HSE06 + spin-orbit coupling predicts that tetragonal silver indium ditelluride (AgInTe2) (space group P-4m2, no. 115) has a 300 K thermoelectric power (TEP) without doping of -537 μV K⁻¹, a 600 K thermoelectric power (TEP) without doping of -282 μV K⁻¹ and a 900 K thermoelectric power (TEP) without doping of -196 μV K⁻¹.

DFT (r2SCAN) predicts that trigonal BaSrCu2Ge2 (space group P-3m1, no. 164) has a partial DOS of Ba 5d states at E_F per eV and Ba atom of 0.42, a partial DOS of Sr 4d states at E_F per eV and Sr atom of 0.53, a partial DOS of Cu 3d states at E_F per eV and Cu atom of 0.28, a partial DOS of Ge 4s states at E_F per eV and Ge atom of 0.027 and a partial DOS of Ge 4p states at E_F per eV and Ge atom of 1.53.